Within r2SCAN+rVV10, SnGeO3 (space group R-3) is found to have an O-site V$_{zz}$ of -9.33 ×10²¹ V/m², an asymmetry parameter η of the O EFG tensor of 0.10, an unsigned quadrupole coupling constant (QCC) of O of 5.77 MHz and a highest ν$_{NQR}$(O) of 1.73 MHz. SrGe$_{2}$O$_{3}$S$_{2}$ (space group P2$_{1}$/c) was studied in r2SCAN, where its bulk modulus equals 43 GPa. Within r2SCAN, Cr$_{5}$RhIr$_{6}$ (space group Immm) is found to have a Cr 3d partial density of states at the Fermi level per eV per Cr atom of 0.79, a Rh 4d partial density of states at the Fermi level per eV per Rh atom of 0.63 and an Ir 5d partial density of states at the Fermi level per eV per Ir atom of 0.67. Within r2SCAN, CsCuHfS$_{3}$ (space group Cmcm) is found to have a mean atoms-in-molecules (AIM) basin volume for Cs of 34.9 Å3, a mean atoms-in-molecules (AIM) basin volume for Cu of 12.6 Å3, a mean atoms-in-molecules (AIM) basin volume for Hf of 12.3 Å3 and a mean atoms-in-molecules (AIM) basin volume for S of 27.7 Å3. C$_{15}$H$_{8}$ClFO$_{2}$ (space group P-1) was studied in r2SCAN+rVV10 shifted to the HSE06 gap, where its absorption threshold for vertical transitions at α = 1 μm⁻¹ equals 3.77 eV, its computed absorption edge offset above E$_{g}$ equals 0.11 eV, its absorption threshold for vertical transitions at α = 10 μm⁻¹ equals 3.78 eV, its absorption coefficient at 589 nm from direct transitions equals 0.00 per μm and its ideal solar cell efficiency for a 0.5 μm thick absorber with direct absorption only equals 0.3 %. Within r2SCAN+rVV10, ReOF$_{4}$ (space group C2/c) is found to have an energy above the ground-state hull of 0.0 meV atom⁻¹, a cohesive energy (E$_{coh}$) of 4.68 eV atom⁻¹, a mass per unit volume of 5.65 g/cm^3 and a ΔE$_{f}$ with SOC of -2.265 eV atom⁻¹. Within r2SCAN+rVV10, SnNb$_{2}$Te$_{4}$ (space group P2$_{1}$/c) is found to have a mean atoms-in-molecules (AIM) basin volume for Sn of 21.6 Å3, a mean atoms-in-molecules (AIM) basin volume for Nb of 15.4 Å3 and a mean atoms-in-molecules (AIM) basin volume for Te of 36.0 Å3. Rb$_{2}$Zn$_{2}$O$_{3}$ (space group C2/m) was studied in r2SCAN, where its electron effective mass m$_{n}$* (density of states) equals 0.33 m₀, its effective density of states in the conduction band at room temperature equals 4.8e+18 per cm³, its splitting between the lowest and second-lowest conduction bands equals 2.93 eV, its hole effective mass equals 2.3 m₀, its m*$_{DOS}$,h equals 4.0 m₀ and its effective density of states in the valence band at room temperature equals 2e+20 per cm³. Within HSE06, MnH2Cl6 (space group C2/c) is found to have a computed smallest direct band-gap energy E$_{g}$,dir of 1.86 eV. C$_{21}$H$_{21}$ClO$_{3}$Sn (space group R3) was studied in HSE06, where its computed electronic band gap equals 4.36 eV. Within PBEsol, GaB$_{4}$As$_{3}$PSb (space group P1) (P = 12 GPa) is found to have a directionally averaged hole effective mass (harmonic mean) of 0.234 m₀. Within r2SCAN+rVV10, tetragonal ZnSiAs$_{2}$(101) covered by orthorhombic Sr$_{2}$In$_{2}$O$_{5}$(100) is found to have a shortest distance across the interface of 1.60 angstrom.